DFT results

With rVV10, we obtain for Cl3IPt (C2/m, #12) a volume of 25.5 A^3/atom.
Calculations on BiFRb4 (Cmcm, #63) with r2SCAN+rVV10 shifted to the HSE06 gap yield a zero-frequency electronic refractive index of 2.57, a high-frequency dielectric constant ε∞ of 6.59, a refractive index at 589 nm of 2.57, a Δn (long-wavelength limit) of 0.056, a Δn(589 nm) of 0.340 and a direct absorption onset at α = 1 μm⁻¹ of 0.85 eV.